Simulation summary

DFT-HSE06 run on BaCuAgSnGe (Imm2) finished: softest optical mode frequency at q = 0 (negative if unstable) = 35.69 cm⁻¹